1. orthorhombic Ta$_{3}$Ir$_{2}$NiZnAl$_{2}$ (Amm2): MACE-MPA-0 (machine-learned potential) ΔH$_{f}$ -0.54 eV/atom
2. YSc3Pt2 (Pmc21): DFT-r2SCAN electric field gradient V$_{zz}$ at Y 1.23 ×10²¹ V/m²